Within PBEsol, CaSrTi2O6 in No. 225 is found to have a unit cell volume (40 atoms) of 463.0 Å³ and a volume per atom of 11.57 Å³.
Within PBE0, BaSr2O3 in No. 164 is found to have a unit cell volume (Z = 1) of 110.5 Å³ and a volume per atom of 18.41 Å³.
Within HSE06, MnTaO3F in No. 9 is found to have a unit-cell volume (24 atoms) of 293.0 Å³.
Within PBEsol, CuPt-ordered GaAlAs2 in R3m is found to have a unit cell volume (hexagonal axes) of 273.8 Å³ and a number of formula units Z of 3.
Ba4CuAgAu2O8 in I4/mmm was studied in r2SCAN, where its conventional cell volume (Z = 2) equals 561.7 Å³ and its volume per atom equals 17.55 Å³.
Within PET-MAD-S 1.6 (machine-learned potential), Ca3GeO in Imma is found to have a unit cell volume of 417.0 Å³ and a number of formula units Z of 4.
Within OFR2, W7Cr in Im-3m is found to have a volume of the conventional unit cell (16 atoms) of 243.7 Å³.
TiTaSi4 in F222 was studied in PET-MAD-S 1.6 (machine-learned potential), where its conventional cell volume equals 338.3 Å³ and its number of formula units Z equals 4.
GaP in No. 194 was studied in GFN1-xTB (tight binding), where its volume of the conventional unit cell equals 75.54 Å³ and its number of formula units Z equals 2.
Within HSE06, La2CdZnP2O2 in No. 115 is found to have a unit cell volume of 152.7 Å³, a number of atoms in the cell of 8 and a volume per atom of 19.09 Å³.
alpha-SrSiO3 in C2/c was studied in PET-OMAD-S (machine-learned potential), where its volume of the unit cell (Z = 12) equals 886.4 Å³.
Within WC, Ba2Lu2O5 in P4/mmm is found to have a conventional cell volume of 151.7 Å³, a number of formula units Z of 1 and a volume per atom of 16.86 Å³.